{"compound": "WCrO6", "space_group": "P4/mmm, no. 123", "method": "PET-MAD-S 1.6 (machine-learned potential)", "volume of the unit cell [Å³]": 101.9, "number of formula units Z": 1}
{"compound": "Cs2NaCrCl6", "space_group": "Fm-3m, no. 225", "method": "r2SCAN+U", "volume of the unit cell (Z = 4) [Å³]": 1100}
{"compound": "CoRhAl", "space_group": "P3m1, no. 156", "method": "GGA-PBEsol", "volume of the unit cell [Å³]": 37.88, "number of formula units Z": 1}
{"compound": "θ-alumina", "space_group": "C2/m, no. 12", "method": "GGA-PBEsol", "volume of the unit cell [Å³]": 188.6, "number of formula units Z": 4}
{"compound": "MnFe2CoNi12", "space_group": "R-3m, no. 166", "method": "GGA-PBEsol", "volume of the unit cell (hexagonal axes, Z = 3) [Å³]": 509.9}
{"compound": "Na2BiOF5", "space_group": "I4mm", "method": "r2SCAN meta-GGA", "volume of the unit cell [Å³]": 300.4, "number of atoms in the cell": 18, "volume per atom [Å³]": 16.69}
{"compound": "Ho5S7", "space_group": "C2/m, no. 12", "method": "r2SCAN meta-GGA", "volume of the unit cell (24 atoms) [Å³]": 536.9}
{"compound": "Ba2BeAs2", "space_group": "Ibam, no. 72", "method": "r2SCAN+rVV10", "volume of the unit cell (20 atoms) [Å³]": 567.6}
{"compound": "Ti4PtZn", "space_group": "P4/mmm", "method": "r2SCAN meta-GGA", "volume of the unit cell [Å³]": 95.84, "number of atoms in the cell": 6}
{"compound": "Hf2GaN", "space_group": "P6_3/mmc, no. 194", "method": "GGA-PBEsol", "volume of the unit cell (Z = 2) [Å³]": 121.0}
{"compound": "NaLiUI6", "space_group": "P-31c, no. 163", "method": "r2SCAN+U", "volume of the unit cell [Å³]": 720.0, "number of formula units Z": 2}
{"compound": "indium antimonide-I", "method": "PET-MAD-S 1.6 (machine-learned potential)", "volume of the unit cell [Å³]": 279.8, "number of formula units Z": 4}
{"compound": "SnGeSiS6", "space_group": "Cc, no. 9", "method": "r2SCAN meta-GGA", "volume of the unit cell (Z = 4) [Å³]": 884.9}
{"compound": "Te (tellurium)", "space_group": "R-3, no. 148", "method": "r2SCAN meta-GGA", "volume of the unit cell (hexagonal axes) [Å³]": 663.2, "number of atoms in the cell": 18}
{"compound": "Zr3Ru2Pd", "space_group": "P4/mmm, no. 123", "method": "r2SCAN meta-GGA", "volume of the unit cell [Å³]": 106.5, "number of atoms in the cell": 6, "volume per atom [Å³]": 17.75}
{"compound": "ZnInAsSe", "space_group": "R3m", "method": "HSE06 hybrid DFT", "volume of the unit cell (hexagonal axes) [Å³]": 312.0, "number of formula units Z": 3, "volume per atom [Å³]": 26.00}
{"compound": "VPd", "space_group": "Pmma, no. 51", "method": "MACE-MPA-0 (machine-learned potential)", "volume of the unit cell (4 atoms) [Å³]": 57.07, "volume per atom [Å³]": 14.27}
{"compound": "CrGe2", "space_group": "I4/mcm, no. 140", "method": "GGA-PBEsol", "volume of the unit cell [Å³]": 171.5, "number of formula units Z": 4, "volume per atom [Å³]": 14.29}
{"compound": "HfNbC2", "space_group": "P4/mmm, no. 123", "method": "DFT-LDA", "volume of the unit cell [Å³]": 45.37, "number of formula units Z": 1}
{"compound": "Mn2OCl2", "space_group": "I-4m2, no. 119", "method": "r2SCAN+U+rVV10", "volume of the unit cell [Å³]": 199.7, "number of atoms in the cell": 10}
{"compound": "AgBi2O2(PO4)", "space_group": "P2_1, no. 4", "method": "r2SCAN+rVV10", "volume of the unit cell [Å³]": 283.0, "number of atoms in the cell": 20}
{"compound": "ordered InP0.25As0.75", "space_group": "I2_12_12_1, no. 24", "method": "GFN1-xTB (tight binding)", "volume of the unit cell [Å³]": 884.6, "number of atoms in the cell": 32, "volume per atom [Å³]": 27.64}
{"compound": "Cu2TiO5", "space_group": "Imma, no. 74", "method": "r2SCAN meta-GGA", "volume of the unit cell (32 atoms) [Å³]": 385.9, "volume per atom [Å³]": 12.06}
{"compound": "Li2CdIn", "space_group": "Fm-3m, no. 225", "method": "SevenNet-0 (machine-learned potential)", "volume of the unit cell [Å³]": 299.3, "number of atoms in the cell": 16}
{"compound": "In4AlN2As3", "space_group": "R3m", "method": "GGA-PBEsol", "volume of the unit cell (hexagonal axes, 30 atoms) [Å³]": 644.1, "volume per atom [Å³]": 21.47}
{"compound": "PNO", "space_group": "Cc, no. 9", "method": "DFT-LDA", "volume of the unit cell [Å³]": 141.8, "number of formula units Z": 4}
{"compound": "CdZn5O6", "space_group": "Pmm2, no. 25", "method": "r2SCAN-L", "volume of the unit cell [Å³]": 152.1, "number of formula units Z": 1}
{"compound": "HfSiO4 (hafnium silicate)", "space_group": "Cmmm, no. 65", "method": "SevenNet-l3i5 (machine-learned potential)", "volume of the unit cell (Z = 2) [Å³]": 124.1, "volume per atom [Å³]": 10.34}
{"compound": "LiMnTiO4", "space_group": "C2/c, no. 15", "method": "PBE+U", "volume of the unit cell (Z = 4) [Å³]": 305.8}
{"compound": "HfGe2N4", "space_group": "R3m, no. 160", "method": "PET-MAD-S 1.6 (machine-learned potential)", "volume of the unit cell (hexagonal axes, Z = 6) [Å³]": 465.6, "volume per atom [Å³]": 11.08}
{"compound": "BaCdS2", "space_group": "Pnma", "method": "r2SCAN meta-GGA", "volume of the unit cell [Å³]": 437.0, "number of formula units Z": 4}
{"compound": "titanium dioxide(B)", "method": "PET-MAD-S 1.6 (machine-learned potential)", "volume of the unit cell (Z = 8) [Å³]": 285.0, "volume per atom [Å³]": 11.88}